Calculated properties

Y2Sc2InN5 [Cm]; MACE-MPA-0 (machine-learned potential); volume of the unit cell: 262.6 Å³; number of formula units Z: 2; volume per atom: 13.13 Å³
Sc2In2GaN5 [Immm]; r²SCAN+rVV10; volume of the unit cell: 229.1 Å³; number of formula units Z: 2; volume per atom: 11.45 Å³
tetragonal NbNi$_2$Ir [P4/mmm, No. 123]; r²SCAN; volume of the unit cell: 52.36 Å³; number of formula units Z: 1
trigonal CaPt$_6$B$_4$ [P$\bar{3}$m1, No. 164]; r²SCAN; volume of the unit cell: 170.3 Å³; number of formula units Z: 1